compound & symmetry & system & experiment & theory & remark & result \\
\hline
RuAl(110) on YF3(001) (β-YF3 structure) & - & - & - & r2SCAN+rVV10 & - & interfacial separation 1.97 angstrom \\
C8Si3Sn & P3m1 & - & - & LDA & doubtful: it includes the strain energy of another functional's geometry & E_f 0.55 eV per atom \\
BBe2N4P & I-4 & - & - & HSE & - & lattice contribution to the a-axis thermal conductivity at 300 K (HSE06 + BTE) 269.62 W/(m K); lattice thermal conductivity along the b axis at 300 K from the Boltzmann transport equation with HSE06 269.62 W/(m K); c-axis lattice thermal conductivity at 300 K from the Boltzmann transport equation with HSE06 304.13 W/(m K); Λ_50 at 300 K (phonon BTE, HSE06) 251.7 nm; HSE06-BTE average κ_lat at 300 K with no isotope scattering 292.71 W/(m K); relative contribution of four-phonon processes to the scattering of heat-carrying modes at 300 K, from the Boltzmann transport equation with HSE06 1.5 % \\
SnZnSSe & P3m1 & +3% biaxial strain in the (0001) plane & - & r2SCAN+rVV10 & - & ε_zz (z normal to the (0001) plane) -2.401 % \\
AgAl5S8 & F-43m & - & - & r²SCAN & - & maximum thickness-shear electromechanical coupling coefficient k² 0.8 %; maximum effective transverse piezoelectric coefficient e_31,f 0.20 C/m²; max. energy harvesting FoM 0.43 GPa \\
cesium metaborate & Pnma & - & CsBO2 (R-3c): formation enthalpy -972 kJ/mol (298 K) & r2SCAN+rVV10 & - & E_f -2.43 eV per atom \\
O3VZn & P-1 & - & - & r2SCAN+U & - & 45 component of the elastic stiffness tensor in Voigt notation 7.3 GPa; 46 component of the elastic stiffness tensor in Voigt notation -1.7 GPa; 56 component of the elastic stiffness tensor in Voigt notation -10.0 GPa \\
La12Ni6Sb & Im-3 & - & - & r²SCAN & - & average Bader volume per La atom 28.8 Å^3; average Bader volume per Ni atom 23.1 Å^3; average Bader volume per Sb atom 47.6 Å^3 \\